Calculations on rhombohedral EuC2O2N2 (space group No. 161) with r2SCAN meta-GGA yield an electron effective mass in the ab plane of 10 m_e and an electron effective mass m_e* along the c direction of 1.6 m_e. With r2SCAN meta-GGA, we obtain for orthorhombic Ca2PtO4 (space group No. 74) an effective mass of electrons along the crystallographic a axis of 0.70 m_e, a m_e* along b of 1.5 m_e and an electron effective mass m_e* along the c direction of 4.0 m_e. With r2SCAN+rVV10, we obtain for rhombohedral Li3Tl3CdBr8 (space group No. 166) an electron effective mass in the ab plane of 0.46 m_e and an electron effective mass m_e* along the c direction of 0.37 m_e. Calculations on triclinic K2Cu2Cl7 (space group No. 2) with r2SCAN+rVV10 yield a m_e* (24° from [111]) of 1.5 m_e, a m_e* (7° from [1−11]) of 4.2 m_e and a m_e* (23° from [1−1−1]) of 44 m_e. With r2SCAN meta-GGA, we obtain for CaTbCuSe3 (space group Cmcm) an effective mass of electrons along the crystallographic a axis of 0.35 m_e, an electron effective mass m_e* along the c direction of 1.1 m_e and a m_e* along b of 1.5 m_e. Calculations on trigonal KPbVCl6 (space group No. 149) with r2SCAN+U+rVV10 yield an electron effective mass in the ab plane of 15 m_e and an electron effective mass m_e* along the c direction of 4.5 m_e. Calculations on Fr2TeCl4 (space group I4/mmm) with r2SCAN+rVV10 yield an electron effective mass in the ab plane of 0.72 m_e. With r2SCAN meta-GGA, we obtain for monoclinic SrCuPaS4 (space group No. 11) an effective mass m_n* for electrons 5° away from the c axis of 7.2 m_e, an electron mass in a direction 5° away from the perpendicular to the b–c plane of 13 m_e and a m_e* along b of 26 m_e. With r2SCAN meta-GGA, we obtain for monoclinic K3Y2PuO6 (space group No. 12) an effective electron mass along a* of 16 m_e and an electron effective mass m_e* along the c direction of 45 m_e. With r2SCAN+rVV10, we obtain for rhombohedral YHI2 (space group No. 160) an electron effective mass in the ab plane of 1.3 m_e and an electron effective mass m_e* along the c direction of 0.50 m_e. Calculations on rhombohedral ordered KCd0.5Zn0.5Cl3 (space group No. 148) with r2SCAN+rVV10 yield an electron effective mass in the ab plane of 0.41 m_e and an electron effective mass m_e* along the c direction of 0.35 m_e. With r2SCAN meta-GGA, we obtain for monoclinic Li3Y2PuSe6 (space group No. 12) an electron effective mass in a direction tilted 2 degrees from the a axis of 8.7 m_e, a m_e* along b of 18 m_e and an electron effective mass in a direction tilted 2 degrees from the perpendicular to the ab plane of 40 m_e. Calculations on monoclinic BaCO3 (space group No. 15) with r2SCAN meta-GGA yield a m_e* along b of 0.62 m_e, an electron mass in a direction 16° away from the perpendicular to the b–c plane of 0.67 m_e and an effective mass m_n* for electrons 16° away from the c axis of 5.3 m_e. With r2SCAN meta-GGA, we obtain for rhombohedral Na3MoO3F3 (space group No. 146) an electron effective mass in the ab plane of 3.0 m_e and an electron effective mass m_e* along the c direction of 5.6 m_e. With r2SCAN+rVV10, we obtain for monoclinic BiSb3S6 (space group No. 11) a m_e* along b of 0.24 m_e, an effective mass m_n* for electrons 3° away from the c axis of 0.35 m_e and an electron mass in a direction 3° away from the perpendicular to the b–c plane of 2.2 m_e. With r2SCAN+U, we obtain for rhombohedral MgNiFe4O8 (space group No. 160) an electron effective mass in the ab plane of 1.9 m_e and an electron effective mass m_e* along the c direction of 10 m_e. With r2SCAN meta-GGA, we obtain for RbBe2(BO3)F2 (space group R32) an electron effective mass in the ab plane of 0.61 m_e and an electron effective mass m_e* along the c direction of 0.48 m_e. With r2SCAN meta-GGA, we obtain for BaNb2O3(PO4)2 (space group R-3c) an electron effective mass in the ab plane of 2.1 m_e. Calculations on orthorhombic PtIn10S10 (space group No. 55) with r2SCAN+rVV10 yield an electron effective mass m_e* along the c direction of 0.082 m_e, a m_e* along b of 0.31 m_e and an effective mass of electrons along the crystallographic a axis of 0.44 m_e. Calculations on LiMg2ScS4 (space group P2/m) with r2SCAN meta-GGA yield a m_e* along b of 0.41 m_e, a [101]-direction electron mass of 0.54 m_e and a [10−1]-direction electron mass of 8.5 m_e. With r2SCAN+U, we obtain for monoclinic NaMnAs2O7 (space group No. 5) a m_e* (21° from [101]) of 1.0 m_e, a m_e* along b of 1.5 m_e and a [10−1]-direction electron mass of 8.2 m_e. With r2SCAN+rVV10, we obtain for monoclinic GeH2At2 (space group No. 12) an effective mass of electrons along the crystallographic a axis of 0.17 m_e, a m_e* along b of 0.18 m_e and an electron effective mass m_e* along the c direction of 1.7 m_e. Calculations on monoclinic Ba2TmAg5S6 (space group No. 12) with r2SCAN meta-GGA yield a m_e* along b of 0.33 m_e, a m_e* (9° from [10−1]) of 0.55 m_e and a m_e* (21° from [101]) of 1.3 m_e. Calculations on monoclinic C11H14O3S2 (space group No. 4) with r2SCAN+rVV10 yield a m_e* along b of 4.0 m_e and a m_e* (9° from [10−1]) of 38 m_e. Calculations on monoclinic AsSF (space group No. 11) with r2SCAN+rVV10 yield a m_e* along b of 0.27 m_e, a m_e* (17° from [101]) of 0.92 m_e and a m_e* (13° from [10−1]) of 2.1 m_e. Calculations on LiAgSnCl4 (space group Imma) with r2SCAN+rVV10 yield an effective mass of electrons along the crystallographic a axis of 0.60 m_e, a m_e* along b of 0.98 m_e and an electron effective mass m_e* along the c direction of 1.8 m_e. Calculations on ZnMn3Cr8S16 (space group R3m) with r2SCAN meta-GGA yield an electron effective mass in the ab plane of 0.87 m_e and an electron effective mass m_e* along the c direction of 0.89 m_e. With r2SCAN meta-GGA, we obtain for AgHf2TeO8 (space group Cmmm) an electron effective mass m_e* along the c direction of 2.0 m_e, an effective mass of electrons along the crystallographic a axis of 2.3 m_e and a m_e* along b of 7.9 m_e. Calculations on hexagonal Na3Sr3GaAs4 (space group No. 186) with r2SCAN+rVV10 yield an electron effective mass in the ab plane of 0.21 m_e and an electron effective mass m_e* along the c direction of 0.25 m_e. With r2SCAN+U, we obtain for monoclinic Cs3WCl2F6 (space group No. 12) an electron effective mass m_e* along the c direction of 30 m_e. With r2SCAN+U, we obtain for monoclinic BiZnCrO5 (space group No. 14) a m_e* (14° from [10−1]) of 3.5 m_e, a m_e* (10° from [101]) of 4.5 m_e and a m_e* along b of 9.8 m_e. Calculations on monoclinic C7H4S3 (space group No. 15) with r2SCAN+rVV10 yield an electron mass in a direction 3° away from the perpendicular to the b–c plane of 5.5 m_e, a m_e* along b of 11 m_e and an effective mass m_n* for electrons 3° away from the c axis of 12 m_e.